{"formula": "monoclinic Au2(Se2O5)(SeO3)2", "sg": "C2/c", "case": "Au-site Sm, Wyckoff position 4c at (0.25, 0.25, 0)", "xc": "r2SCAN with HSE06 band edges", "remark": "4f levels left out", "donor level (+/0) above E_v [eV]": 0.62, "donor ionization energy (+/0) [eV]": 2.36}
{"formula": "Cs2MgGeO4", "sg": "Pc", "xc": "r²SCAN", "V_zz at the Mg nucleus [×10²¹ V/m²]": -0.132, "Mg quadrupolar asymmetry parameter η_Q": 0.66, "Mg quadrupolar coupling magnitude [MHz]": 0.636, "highest Mg NQR frequency [MHz]": 0.178, "V_zz at the Ge nucleus [×10²¹ V/m²]": -0.32, "Ge quadrupolar asymmetry parameter η_Q": 0.68}
{"formula": "RbCuPdF5", "sg": "Pnma", "xc": "r2SCAN+U", "V_zz at the Rb nucleus [×10²¹ V/m²]": -3.95, "Rb quadrupolar asymmetry parameter η_Q": 0.13, "Rb quadrupolar coupling magnitude [MHz]": 12.8, "highest Rb NQR frequency [MHz]": 6.40, "V_zz at the Cu nucleus [×10²¹ V/m²]": -25.8, "Cu quadrupolar asymmetry parameter η_Q": 0.11}
{"formula": "LaGaTe2", "sg": "P2_1/m", "case": "substitutional N impurity at the Te site (N_Te), site multiplicity 2, Wyckoff letter e, coordinates 0.7 0.25 0.42", "xc": "HSE06", "acceptor ionization energy (0/−) [eV]": 0.00, "acceptor level (0/−) below E_c [eV]": 1.52}
{"formula": "indium phosphide", "case": "vacancy–Se complex (V_P–Se_P)", "xc": "HSE06", "remark": "the host may rearrange around Se_P–v_P(0); shallow levels aren't counted", "minimum stable charge [e]": 0}
{"formula": "Mg2Co3O8", "sg": "P-1", "xc": "r2SCAN+U", "energy above hull (E_hull) [meV/atom]": 90, "calculated density [g/cm^3]": 4.66}
{"formula": "gallium arsenide", "case": "Ga–C complex (Ga_As–C_As)", "xc": "HSE06", "binding energy (Fermi level at the valence band maximum, energy cost of separating the pair) [eV]": 0.54, "binding energy (Fermi level in the middle of the gap, energy cost of separating the pair) [eV]": 0.02, "binding energy (Fermi level at the conduction band minimum, energy cost of separating the pair) [eV]": -0.47, "binding energy (neutral defects, energy cost of separating the pair) [eV]": 0.59}
{"formula": "CsTiVF6", "sg": "Imma", "xc": "r2SCAN+U", "magnetic ordering (Curie) temperature [K]": 38, "mean-field critical temperature [K]": 58, "T_CW [K]": 39, "width of the magnon spectrum [meV]": 33, "magnon stiffness constant D [meV Å²]": 35, "exchange stiffness constant [pJ/m]": 0.38}